First-principles data

| Formula | Case | Theory | Remark | Energy cost of H2 loss within the random-phase approximation (RPA) [eV per molecule] |
|---|---|---|---|---|
| beta-KSiH3 | reaction: release_H2 | the RPA on a reaction (on r2SCAN's orbitals, with some energies from r2SCAN) | from its rivals | 0.47 |